DFT results

Q: What does r²SCAN+rVV10 give for the zircon-structured ScPO4(100)–Co(0001) interface?
A: The interlayer distance at the interface is 2.02 Å.